Simulation summary

| compound | symmetry | functional | result |
|---|---|---|---|
| CSi4 | R3m | PBEsol | volume of the conventional unit cell (hexagonal axes) 470.8 Å³; number of atoms in the cell 30 |
| GeSi$_5$C$_5$Sn | Pm, monoclinic | PET-MAD-S 1.6 (machine-learned potential) | volume of the conventional unit cell 150.3 Å³; number of atoms in the cell 12 |